HfTaNi4 (space group Imma, no. 74); DFT-r2SCAN; permittivity at 633 nm (ε1): 12; permittivity at 633 nm (ε2): 13
TmAlGe (space group Cmcm, no. 63); DFT-r2SCAN; states at the Fermi level per eV per atom of its element (Tm 5d): 0.34; states at the Fermi level per eV per atom of its element (Al 3p): 0.087; states at the Fermi level per eV per atom of its element (Ge 4s): 0.017; states at the Fermi level per eV per atom of its element (Ge 4p): 0.21
ThCrB4 (space group Pbam, no. 55); DFT-r2SCAN; unscreened plasma energy of free electrons: 2.41 eV; least unscreened plasma energy over polarisations: 1.72 eV; lowest plasmon: 17.81 eV; sunlight absorbed by an opaque piece: 53 %; daylight through a 10 nm film: 28 %; width of hyperbolic range: 0.00 eV
CaB2C2 (space group I4/mcm), P on C's site; DFT-HSE06; transition level above valence band (+1/0): 0.97 eV; transition level below conduction band (+1/0): 0.03 eV